Q: What does r²SCAN give for V_{Si}-mediated P_{Si} diffusion in carborundum (3C, charge state 0, unpaired electrons: 1) (remark: this method missed its lab check)?
A: The migration barrier (in all three dimensions) is 4.47 eV.

Task: estimate the r²SCAN result for interstitial C diffusion in zinc telluride (space group F-43m, No. 216) (zinc-blende, charge state -2).
Answer: migration barrier (in all three dimensions) 0.91 eV